PbAu2S2 (space group P41212) by r2SCAN+rVV10 → magnetic moment 0.00 μB/formula unit
BaCuVS4 (space group Ama2) by DFT-PBE → magnetic moment 0.00 μB/formula unit
TiReSi (space group P-62m) by DFT (r2SCAN) → magnetic moment 0.00 μB/formula unit
ZrGa4 (space group P4/mmm) by DFT (r2SCAN) → magnetic moment 0.00 μB/formula unit
HgF2·H2O (space group P21/c) by DFT (r2SCAN) → magnetic moment 0.00 μB/formula unit
paraelectric lithium tantalate by hybrid DFT (HSE06) → magnetic moment 0.00 μB/formula unit
Fe13Zn3 (space group Pm-3m) by DFT (r2SCAN) → magnetic moment 33.52 μB/formula unit
Sb2O2IBr (space group Cm) by r2SCAN+rVV10 → magnetic moment 0.00 μB/formula unit